DFT results

r2SCAN+rVV10 run on Y8As3TeSe4 [R-3m, rhombohedral] finished: energy above the convex hull = 22 meV per atom, cohesive energy per atom = 5.52 eV/atom, N(EF) = 0.30 per eV per atom, unenhanced Sommerfeld coefficient γ = 11.2 mJ/(mol K²), volumetric mass density = 5.80 g/cm3, ΔEf with SOC = -1.944 eV/atom
DFT-r2SCAN run on FeIrS4 [P21/c, monoclinic] finished: energy above the convex hull = 82 meV per atom, cohesive energy per atom = 4.37 eV/atom, N(EF) = 0.54 per eV per atom, unenhanced Sommerfeld coefficient γ = 7.56 mJ/(mol K²), volumetric mass density = 7.30 g/cm3, ΔEf with SOC = -0.434 eV/atom
DFT-PBEsol run on Al6PAs4Sb [Pmm2, orthorhombic] finished: lowest ω_opt(Γ) (< 0 if imaginary) = 53.21 cm^-1, directionally averaged linear coefficient of thermal expansion (CTE) at 300 K = 2.933 10⁻⁶/K, mean Gruneisen parameter ⟨γ⟩ (300 K) = 0.400, Cp(300 K) = 264.1 J/(mol K), entropy at 298.15 K = 342.0 J/(mol K)
r2SCAN+rVV10 run on Ac2GeTe [R-3m, rhombohedral] finished: energy above the convex hull = 0.0 meV per atom, cohesive energy per atom = 5.01 eV/atom, N(EF) = 0.05 per eV per atom, unenhanced Sommerfeld coefficient γ = 0.48 mJ/(mol K²), volumetric mass density = 7.45 g/cm3, ΔEf with SOC = -1.445 eV/atom
DFT-r2SCAN run on Ag8Te2S [C2/m, monoclinic] finished: energy above the convex hull = 98 meV per atom, cohesive energy per atom = 2.76 eV/atom, N(EF) = 0.29 per eV per atom, unenhanced Sommerfeld coefficient γ = 7.4 mJ/(mol K²), volumetric mass density = 8.13 g/cm3, ΔEf with SOC = 0.012 eV/atom
DFT-r2SCAN run on Pt8GaAl2 [Immm, orthorhombic] finished: energy above the convex hull = 75 meV per atom, cohesive energy per atom = 5.66 eV/atom, N(EF) = 0.42 per eV per atom, unenhanced Sommerfeld coefficient γ = 11.0 mJ/(mol K²), volumetric mass density = 16.79 g/cm3, ΔEf with SOC = -0.581 eV/atom
DFT-r2SCAN run on Cs4Pa3Ge4O17 [C2/m, monoclinic] finished: energy above the convex hull = 0.0 meV per atom, cohesive energy per atom = 5.71 eV/atom, N(EF) = 0.43 per eV per atom, unenhanced Sommerfeld coefficient γ = 28.6 mJ/(mol K²), volumetric mass density = 5.48 g/cm3, ΔEf with SOC = -2.665 eV/atom
DFT-r2SCAN run on YSc3Pd8Sn4 [R-3m, rhombohedral] finished: energy above the convex hull = 6 meV per atom, cohesive energy per atom = 4.77 eV/atom, N(EF) = 0.42 per eV per atom, unenhanced Sommerfeld coefficient γ = 16.0 mJ/(mol K²), volumetric mass density = 8.93 g/cm3, ΔEf with SOC = -0.883 eV/atom
DFT-r2SCAN run on zinc-blende GeSi [F-43m, cubic] finished: 300 K volume = 21.45 Å3/atom, mass density at 300 K = 3.90 g/cm3, static-lattice bulk modulus = 84 GPa, bulk modulus at 0 K = 83 GPa, bulk modulus at 300 K = 82 GPa, constant-pressure heat capacity at 300 K = 43.0 J/(mol K)
r2SCAN+rVV10 run on Hf15.7Si10.3Zr7.3O66.7 glass (remark: a learned potential made the glass) finished: phonon entropy at 300 K = 2.16 k_B per atom, zero-point energy per atom = 79.0 meV per atom
DFT-r2SCAN run on TiCu2Ga3 [Cmmm] finished: energy above the convex hull = 66 meV per atom, cohesive energy per atom = 3.74 eV/atom, N(EF) = 0.38 per eV per atom, unenhanced Sommerfeld coefficient γ = 5.34 mJ/(mol K²), volumetric mass density = 7.59 g/cm3
DFT-r2SCAN run on BaNi5Si2 [Immm] finished: energy above the convex hull = 136 meV per atom, cohesive energy per atom = 4.65 eV/atom, N(EF) = 0.58 per eV per atom, unenhanced Sommerfeld coefficient γ = 10.88 mJ/(mol K²), volumetric mass density = 6.75 g/cm3